DFT results

Q: What does Boltzmann transport with scattering in proportion to the density of states (r2SCAN's bands fitted to HSE06's, with spin-orbit coupling) give for Cu2Sc2O2SeS (space group P4mm) (temperature: 600, bands: hse06, doping: 21)?
A: The Seebeck coefficient with 10²¹ electrons per cm³ at 600 K, with scattering in proportion to the density of states is -103 μV/K and the Seebeck coefficient with 10²¹ holes per cm³ at 600 K, with scattering in proportion to the density of states is 124 μV/K.